formula	symmetry	method	result
Nb3NiSi3	C2/m	r²SCAN	unit cell volume (28 atoms) 406.6 Å³
AlAu2Ga3	P4/nmm, No. 129	r²SCAN	unit cell volume 223.3 Å³; number of formula units Z 2
Al2RuW	I4/mmm, No. 139	r²SCAN+rVV10	unit cell volume (Z = 2) 115.8 Å³
γ-Ge3N4	Fd-3m	r²SCAN	volume of the unit cell 556.2 Å³; number of atoms in the cell 56; volume per atom 9.932 Å³
SiTa5	R-3m, No. 166	HISS	unit cell volume (hexagonal axes, Z = 3) 318.6 Å³
Hf2Ni2GaBi	I-42d	r²SCAN+rVV10	unit-cell volume 433.8 Å³; number of formula units Z 4
CuAl2Se3Br	Cm	DFT-LDA	unit cell volume 325.7 Å³; number of atoms in the cell 14
Pb2SeTe	P-4m2	rev-vdW-DF2	conventional cell volume 182.0 Å³; number of formula units Z 1
Li5O6Re	C2/m, No. 12	GGA-PBEsol	conventional cell volume (24 atoms) 205.3 Å³
C4H4N4O	P21/c, No. 14	r²SCAN+rVV10	volume of the unit cell (52 atoms) 556.4 Å³; volume per atom 10.70 Å³
In3GaTe2S2	P3m1	r²SCAN+D3(BJ)	conventional cell volume (8 atoms) 237.8 Å³
ordered Na0.5Li0.5N	P63/mmc, No. 194	r²SCAN	unit cell volume (8 atoms) 88.48 Å³
ottemannite Sn2S3	Pnma	DFT-LDA	volume of the unit cell (20 atoms) 442.6 Å³; volume per atom 22.13 Å³
Ge4Hf3Nb2Ta2Zr	C2, No. 5	SevenNet-l3i5 (machine-learned potential)	unit cell volume 443.6 Å³; number of formula units Z 2; volume per atom 18.48 Å³
KMoO2(PO4)	Fddd	r²SCAN	unit cell volume (Z = 16) 2137 Å³
γ-GaSe	R3m	r²SCAN+D3(BJ)	cell volume V (hexagonal axes) 294.1 Å³; number of atoms in the cell 12
CdGaBiTe	R3m	DFT-LDA	unit cell volume (hexagonal axes) 384.0 Å³; number of formula units Z 3
BiO6Pd2Zn	Cccm, No. 66	r²SCAN+rVV10	volume of the unit cell 476.0 Å³; number of formula units Z 4; volume per atom 11.90 Å³
AgBiOTe	P4/nmm, No. 129	SevenNet-l3i5 (machine-learned potential)	cell volume (Z = 2) 174.3 Å³
TiP-type ZrAs	P63/mmc	r²SCAN	unit cell volume (Z = 4) 163.9 Å³
Ba4CaSr8	R-3m, No. 166	DFT-LDA	unit cell volume (hexagonal axes) 1907 Å³; number of atoms in the cell 39
Os2Sc	Fd-3m, No. 227	GGA-PBEsol	conventional cell volume 391.8 Å³; number of atoms in the cell 24
Ba3Bi2P4	C2/c, No. 15	r²SCAN	cell volume V 1184 Å³; number of formula units Z 4; volume per atom 32.90 Å³
ordered Mg0.25Zn0.75Ag	Im-3m, No. 229	r²SCAN	unit cell volume (16 atoms) 256.2 Å³
Ge2Ga2Te5	Cm	GGA-PBE	unit-cell volume 521.5 Å³; number of formula units Z 2
CsO3Sb	R-3, No. 148	r²SCAN+rVV10	cell volume V (hexagonal axes) 555.3 Å³; number of atoms in the cell 30
ordered PtGe0.5Si0.5	Pmc21, No. 26	MACE-MPA-0 (machine-learned potential)	cell volume 127.7 Å³; number of atoms in the cell 8
Fe2RhTa	I4/mmm, No. 139	MACE-MPA-0 (machine-learned potential)	conventional cell volume 111.5 Å³; number of atoms in the cell 8; volume per atom 13.94 Å³
BaS3Ti	R-3c, No. 167	HSE	unit cell volume (hexagonal axes) 661.9 Å³; number of atoms in the cell 30; volume per atom 22.06 Å³
AsCPV2	P2/m, No. 10	BEEF-vdW	volume of the conventional unit cell 125.6 Å³; number of formula units Z 2; volume per atom 12.56 Å³
CaB2O4	I4/m	GGA-PBEsol	conventional cell volume 136.9 Å³; number of atoms in the cell 14
AlLiSe2	Cm, No. 8	PET-MAD-S 1.6 (machine-learned potential)	cell volume V (Z = 2) 185.2 Å³; volume per atom 23.16 Å³